Calculated properties

## Fe₇Sc₂ (C2/m, monoclinic)
PET-OMat-S (machine-learned potential) results
unit cell volume (Z = 2): 240.6 Å³

## As₂BaPd₂ (I4/mmm, tetragonal)
r2SCAN+rVV10 results
unit-cell volume: 417.6 Å³
number of formula units Z: 4

## N₅NbTa₃ (Cm, monoclinic)
PET-MAD-S 1.6 (machine-learned potential) results
conventional cell volume (18 atoms): 202.3 Å³

## PRuZr (Pnma, orthorhombic)
PBEsol results
cell volume V (12 atoms): 179.4 Å³

## Ag2MnTe3 (Imm2)
r2SCAN results
cell volume (12 atoms): 369.4 Å³

## Al₃AsP₂ (Imm2, orthorhombic)
GFN1-xTB (tight binding) results
conventional cell volume (12 atoms): 257.0 Å³

## Ir₂Nb (Fd-3m, cubic)
r2SCAN results
unit cell volume (24 atoms): 382.5 Å³

## As₂HgSn (Cm, monoclinic)
PET-MAD-S 1.6 (machine-learned potential) results
cell volume V: 230.0 Å³
number of formula units Z: 2
volume per atom: 28.76 Å³

## IN₉Rb₄ (P4/mbm, tetragonal)
r2SCAN+rVV10 results
unit cell volume: 597.0 Å³
number of formula units Z: 2
volume per atom: 21.32 Å³

## AcSn2Br7 (P21/m)
r2SCAN+rVV10 results
volume of the conventional unit cell: 622.8 Å³
number of atoms in the cell: 20
volume per atom: 31.14 Å³

## Ca3Ge4 (P63/m)
r2SCAN results
cell volume (Z = 6): 996.7 Å³
volume per atom: 23.73 Å³

## K₂LiNaSeTe (I2₁2₁2₁, orthorhombic)
Hartree-Fock results
cell volume: 790.8 Å³
number of atoms in the cell: 24
volume per atom: 32.95 Å³

## BaAgZn6 (P4/mmm)
r2SCAN results
unit-cell volume (Z = 1): 164.4 Å³

## MgPdZn₂ (Fm-3m, cubic)
PBE results
cell volume V (Z = 4): 244.0 Å³
volume per atom: 15.25 Å³

## La₅O₉Y (P3m1, trigonal)
PBEsol results
volume of the conventional unit cell: 232.8 Å³
number of atoms in the cell: 15
volume per atom: 15.52 Å³

## NiAgPb4 (P4/mmm)
OFR2 results
unit cell volume: 150.7 Å³
number of formula units Z: 1